VASP (PBEsol, Makov-Payne) predicts that fourfold-coordinated vacancy adjacent to Ta and Sr in HfO2 at Δμ(O) = −1.8 eV has a first-electron thermal trap depth below the CBM of 1.23 eV, an E_opt of the first trapped electron of 2.41 eV and an effective correlation energy U of 0.272 eV.